DFT results

[BEEF-vdW] Au2CuGe4 [R-3m]: volume of the conventional unit cell (hexagonal axes) = 419.6 Å³, number of formula units Z = 3
[PET-OMAD-S (machine-learned potential)] TaNbSi [Fmmm, orthorhombic]: volume of the conventional unit cell = 382.1 Å³, number of formula units Z = 8
[r²SCAN] Sr2CuInO3S [P4/nmm]: volume of the conventional unit cell (16 atoms) = 259.7 Å³
[rVV10] Mo3SnS7Se [P3m1]: volume of the conventional unit cell = 239.7 Å³, number of atoms in the cell = 12
[r2SCAN+rVV10] KSrGaH₆ [F-43m, cubic]: volume of the conventional unit cell = 558.4 Å³, number of formula units Z = 4
[HSE06+D3] MgSiO₃ ilmenite: volume of the conventional unit cell (hexagonal axes, 30 atoms) = 255.9 Å³
[PBEsol] TaVC [P3m1, trigonal]: volume of the conventional unit cell (3 atoms) = 36.51 Å³
[PBE] HfGeSi4N8 [I-4]: volume of the conventional unit cell = 309.1 Å³, number of formula units Z = 2, volume per atom = 11.04 Å³
[r²SCAN] PdAuBi₄ [P2₁/c, monoclinic]: volume of the conventional unit cell = 324.6 Å³, number of atoms in the cell = 12, volume per atom = 27.05 Å³
[SevenNet-l3i5 (machine-learned potential)] HfMoN₂ [C2/m, monoclinic]: volume of the conventional unit cell = 178.5 Å³, number of atoms in the cell = 16
[SOGGA] TaWSi₄ [P4/mmm, tetragonal]: volume of the conventional unit cell (6 atoms) = 82.48 Å³
[r²SCAN] CsLa₃Hf₄Sb₂Te₂O₂₄ [P-3, trigonal]: volume of the conventional unit cell (Z = 1) = 558.0 Å³
[r²SCAN] half-Heusler LuPtBi: volume of the conventional unit cell (Z = 4) = 290.3 Å³
[r²SCAN] FePd3Pt2 [Cmmm]: volume of the conventional unit cell = 175.9 Å³, number of formula units Z = 2, volume per atom = 14.66 Å³
[PBE] Nb3Au [Pm-3n]: volume of the conventional unit cell (Z = 2) = 143.4 Å³
[r2SCAN+rVV10] BaIn₂Te₄ [I422, tetragonal]: volume of the conventional unit cell = 523.0 Å³, number of formula units Z = 2, volume per atom = 37.36 Å³
[r²SCAN] Y₄Se₃STe₂ [C2, monoclinic]: volume of the conventional unit cell = 634.9 Å³, number of atoms in the cell = 20
[r²SCAN] Ba₃Mn₂Ni₄P₆ [I4/mmm, tetragonal]: volume of the conventional unit cell (30 atoms) = 579.3 Å³
[r²SCAN] Ac₄N₂S₃ [C2/m, monoclinic]: volume of the conventional unit cell (18 atoms) = 508.3 Å³
[MACE-MPA-0 (machine-learned potential)] Hf₈InGaC₄Te₂ [Imm2, orthorhombic]: volume of the conventional unit cell = 554.5 Å³, number of formula units Z = 2
[r²SCAN] alpha-LiAlO2 [R-3m]: volume of the conventional unit cell (hexagonal axes, Z = 3) = 95.93 Å³
[MACE-MPA-0 (machine-learned potential)] V2WC3 [I4/mmm]: volume of the conventional unit cell = 114.7 Å³, number of formula units Z = 2
[r²SCAN] Sc₄PtCdAlGa [R3m, rhombohedral]: volume of the conventional unit cell (hexagonal axes, Z = 3) = 467.1 Å³
[r²SCAN] MgZn2Be2Te5 [C2]: volume of the conventional unit cell (Z = 2) = 539.2 Å³